Calculated properties

Crystal  Symmetry  Case  Functional  Remark  Result
ordered Rb0.5Na0.5BeP  No. 99  -  MS1  doubtful  hole effective mass mh* harmonically averaged over directions 0.472 m0
ordered LiNbSe1.5S0.5  No. 156  -  DFT-LDA  -  hole effective mass mh* harmonically averaged over directions 0.654 m0
CdHfSiO5  No. 15  -  MS2  -  hole effective mass mh* harmonically averaged over directions 2.283 m0
La3LuS4F4  No. 44  -  r2SCAN meta-GGA  -  hole effective mass mh* harmonically averaged over directions 0.562 m0; highest Gamma-point phonon wavenumber of the calculated cell 394.3 cm-1; mixing enthalpy with respect to P63/mmc LaSF and P63/mmc LuSF 23.32 meV/atom
C2H6Cl5TaTe  No. 36  -  HLE17  -  hole effective mass mh* harmonically averaged over directions 2.350 m0
Ba2ScBiO6  No. 148  on the lattice of Pb2ScBiO6  r2SCAN meta-GGA  doubtful  hole effective mass mh* harmonically averaged over directions 1.320 m0
C3H7NO2  No. 2  at 1 GPa  DFT-LDA  -  hole effective mass mh* harmonically averaged over directions 2.660 m0
Al5As4Bi  No. 82  -  PBEsol+D3(BJ)  -  hole effective mass mh* harmonically averaged over directions 0.194 m0
C10H8BrN3O2  No. 11  -  DFT-LDA  doubtful  hole effective mass mh* harmonically averaged over directions 5.130 m0
Pb2CdS2Se  No. 44  +2.25% shear strain between [001] and [100]  GGA-PBEsol  -  hole effective mass mh* harmonically averaged over directions 0.213 m0; elastic strain energy 1.403 meV/atom; shear stress 0.814 GPa
C2F6Br5SeTa  No. 36  -  r2SCAN+D3(BJ)  doubtful  hole effective mass mh* harmonically averaged over directions 3.026 m0
Ca3S2Se  P-3m1  -  r2SCAN meta-GGA  -  hole effective mass mh* harmonically averaged over directions 0.536 m0
HfSe2Br2  No. 12  -  vdW-DF-C09  -  hole effective mass mh* harmonically averaged over directions 1.167 m0
NiPO4  No. 109  -  WC  doubtful  hole effective mass mh* harmonically averaged over directions 2.392 m0
GaS  No. 166  +2.4% uniaxial strain along [11-20]  rev-vdW-DF2  -  hole effective mass mh* harmonically averaged over directions 0.351 m0; elastic strain energy 3.388 meV/atom; axial stress under uniaxial loading (tensile positive) 2.141 GPa
Li2MgGeSe2S2  C2  -  GGA-PBEsol  -  hole effective mass mh* harmonically averaged over directions 0.669 m0; G_Hill 14.44 GPa; VRH Young's modulus 38.37 GPa; highest Gamma-point phonon wavenumber of the calculated cell 398.9 cm-1; mixing enthalpy with respect to I-4 Li2MgGeS4 and I-4 Li2MgGeSe4 3.921 meV/atom; νH 0.329
Cs3AuGe4  No. 59  -  r2SCAN meta-GGA  doubtful  hole effective mass mh* harmonically averaged over directions 0.470 m0
RbGaBrCl2  P1  -  r2SCAN+D3(BJ)-ATM  doubtful  hole effective mass mh* harmonically averaged over directions 2.322 m0
BaSr2Mg3O6  No. 5  +4.5% shear strain between [100] and [010]  r2SCAN+D3(BJ)-ATM+SOC  -  hole effective mass mh* harmonically averaged over directions 2.930 m0
MgHgZnSSe2  No. 9  -  HSE06 hybrid DFT  doubtful  hole effective mass mh* harmonically averaged over directions 0.386 m0
SrCaV2O7  No. 5  -  r2SCAN+D3(BJ)-ATM  -  hole effective mass mh* harmonically averaged over directions 3.136 m0
RbInI4O12  No. 5  -  GLLB-SC  doubtful  hole effective mass mh* harmonically averaged over directions 5.327 m0
Cd4MgBeSe5Te  No. 8  -  r2SCAN meta-GGA  -  hole effective mass mh* harmonically averaged over directions 0.396 m0
ordered CuAlSe0.5S1.5  No. 6  -  r2SCAN meta-GGA  -  hole effective mass mh* harmonically averaged over directions 1.081 m0; highest Gamma-point phonon wavenumber of the calculated cell 500.4 cm-1; mixing enthalpy with respect to P42/m CuAlSe2 and P42/m CuAlS2 0.614 meV/atom
LaZnPO  No. 166  -  AM05  -  hole effective mass mh* harmonically averaged over directions 0.407 m0
NiAs-type MgTe  P63/mmc  +4.5% biaxial strain in the (0001) plane  GGA-PBEsol  -  hole effective mass mh* harmonically averaged over directions 0.221 m0; elastic strain energy 30.36 meV/atom; average in-plane stress (tensile positive) 3.946 GPa
SrGaAlTe2S2  No. 30  -  r2SCAN+D3(BJ)-ATM  doubtful  hole effective mass mh* harmonically averaged over directions 0.991 m0
BaBi2S4  No. 166  -  mBEEF  -  hole effective mass mh* harmonically averaged over directions 0.923 m0
C6H6N4O2  No. 2  at 6 GPa  r2SCAN+D3(BJ)-ATM  doubtful: the cell isn't fully relaxed  hole effective mass mh* harmonically averaged over directions 4.200 m0
BaSbO3  C2/m  +1.5% uniaxial strain along [001]  HSE06 hybrid DFT  doubtful  hole effective mass mh* harmonically averaged over directions 0.606 m0
CsSrBiBr6  No. 163  on the lattice of CsCaBiBr6  GGA-PBEsol  -  hole effective mass mh* harmonically averaged over directions 4.960 m0
TiSnPtS6  No. 163  -  SCAN+rVV10  -  hole effective mass mh* harmonically averaged over directions 1.031 m0